DFT results

CaSnS2 in I41/amd, gap: own, wavelength: 589, thickness: 500 | r2SCAN with independent particles and r2SCAN+rVV10's gap | IPA optical dielectric constant: 13.38
rubidium potassium beryllium phosphide Rb2K2BeP2 in #166 | an independent-particle absorption spectrum (r2SCAN+rVV10, shifted to HSE06's gap) | IPA optical dielectric constant: 4.52 | variation of the optical absorption onset with polarisation: 0.00 eV | computed offset of the absorption edge above Eg: 0.78 eV